Computed values

DFT (r2SCAN) gives BaZnSn₂ intermetallic in Cmcm, no. 63 a first-neighbor distance r(Zn–Sn) of 2.66 Å and a first-neighbor distance r(Ba–Sn) of 3.65 Å.

r2SCAN+U+rVV10 gives KMnBr3 in Pnma an energy above the hull (EAH) of 0.0 meV atom⁻¹ and a ρ_calc of 3.95 g/cm³. In experiments on it, the density is 3.87 g/cm³ (NH4CdCl3 type, powder, X-ray).